Computed values

Calculations on LiMoO2 (space group R-3m) with harmonic phonons (r2SCAN+U, with PBEsol+U's Born charges) yield a r2SCAN+U most negative phonon frequency (0 if no imaginary modes) of 0 cm^-1, a highest lattice vibrational frequency from r2SCAN with a Hubbard U correction of 641 cm^-1, an average phonon frequency (r2SCAN+U) of 341 cm^-1, a first phononic bandgap edge ratio f_upper/f_lower from r2SCAN+U (1 when there is no gap) of 1.06, a zero-point energy (r2SCAN+U) of 63.4 meV per atom and a phonon entropy at 298 K calculated with r²SCAN+U of 75.6 J/(mol K).